Computed values

PBEsol gives Ti$_{6}$C$_{5}$N (#164) a conventional cell volume (Z = 1) of 117.6 Å³.